According to PBEsol, PuAl [P4/mmm] has a cell volume V of 39.76 Å³, a number of atoms in the cell of 2 and a volume per atom of 19.88 Å³.
According to PBEsol, Ti6C [P-31m] has a unit cell volume (7 atoms) of 107.4 Å³ and a volume per atom of 15.35 Å³.
At the HSE06 level, GdCoGe3 [I4mm] shows a unit cell volume (10 atoms) of 174.7 Å³.
According to PBE, Y2Pd2Pb [P4/mbm] has a unit cell volume (Z = 2) of 228.7 Å³.
According to PBEsol, In4SbAs3 [Amm2] has a unit cell volume (16 atoms) of 476.9 Å³.
At the PET-MAD-S 1.6 (machine-learned potential) level, YScGaN3 [P3m1] shows a volume of the conventional unit cell (6 atoms) of 70.28 Å³.
At the PBE level, LuGaO3 [C2/m] (remark: doubtful) shows a unit cell volume of 242.4 Å³ and a number of formula units Z of 4.
At the r2SCAN+rVV10 level, BaSO4 [Pnma] shows a unit cell volume of 341.0 Å³, a number of formula units Z of 4 and a volume per atom of 14.21 Å³.